| Formula | Space group | Case | Theory | Remark | Result |
|---|---|---|---|---|---|
| Er₂Rh₃Ge | R3̄m | - | DFT-r2SCAN | 4f levels left out | calculated electronic band gap 0.00 eV |
| CHCl₃ | Pnma | - | r2SCAN+rVV10 shifted to the HSE06 gap | - | refractive index n along [100] at λ = 589 nm 1.61; refractive index along the b axis at 589 nm 1.77; n (E ∥ c, λ = 589 nm) 1.77 |
| Nb₄P₂S₂₁ | C2 | - | r2SCAN+rVV10 | - | electron m* (∥ b) 2.0 m_0; electron effective mass m_e* along the a direction 17 m_0; effective mass of electrons along the ab-plane normal 34 m_0 |
| PuCuAsO | P4/nmm | - | DFT-r2SCAN | - | abs(m_spin) on Pu (SOC) 3.85 μ_B; net spin magnetisation including spin-orbit coupling 4.19 μB per formula unit |
| Sc₂FeGe₂ | Pbam | - | DFT-r2SCAN | - | elastic stiffness C11 150 GPa; elastic stiffness C12 52.6 GPa; elastic stiffness C13 71.5 GPa; elastic stiffness C22 175 GPa; elastic stiffness C23 75.8 GPa; elastic stiffness C33 184 GPa |
| C₁₀H₉ClO₂ | P1̄ | - | r2SCAN+rVV10 shifted to the HSE06 gap | - | refractive index extrapolated to infinite wavelength 1.85; ε_inf 3.44; optical constant n at 589 nm 1.95; Δn(λ → ∞) 0.640; double refraction for 589 nm light 0.817; absorption threshold for vertical transitions at α = 1 μm⁻¹ 3.56 eV |
| Ni2PtSe4 | Fd-3m | - | DFT-r2SCAN | - | shortest Ni–Se distance 2.41 Å; shortest Pt–Se distance 2.43 Å |
| ZrB₂(0001) film on GaN(0001) substrate, Pt on the Zr site at the interface | - | at a coverage of 2.85 × 10¹⁴ atoms cm⁻² | DFT-HSE06 | the cell has a built-in field; a lone dopant may differ; an idealized interface; the same calculation in r2SCAN failed its lab check on Si and Ge | n-type Schottky barrier height 1.04 eV; hole Schottky barrier height 2.16 eV |